DFT results

We ran r²SCAN on As₂CsRu₂ (I4/mmm, #139) and found that its net magnetic moment is 0.00 μB per atom. We ran LAK on CoNiSi₄ (R-3m, #166) (remark: doubtful: it includes the strain energy of another functional's geometry) and found that its formation energy is -0.22 eV per atom. When cubic Br₃CdCs is calculated with SCAN, the mean electron effective mass is 0.19 electron masses. When Mg₃NiO₄ (Pm-3m, #221) is calculated with r²SCAN+U+rVV10, the computed band gap is 3.91 eV.